Simulation summary

* BaCaMgBi2 (space group Cmc21), temperature: 300: Boltzmann equation in the hybrid HSE06 average lattice thermal conductivity at 300 K from the Boltzmann transport equation (HSE06) 1.60 W m⁻¹ K⁻¹, min. principal κL (300 K, BTE, HSE06) 1.15 W m⁻¹ K⁻¹, ratio of κL along the most conductive direction to that along the least conductive at 300 K (Boltzmann transport, HSE06) 1.86, mode-averaged relative phonon linewidth ⟨Γ/ω⟩ (HSE06 + BTE, 300 K) 1.74 %, proportion of lattice thermal conductivity due to interband phonon tunnelling at 300 K (Boltzmann transport, HSE06) 5.22 %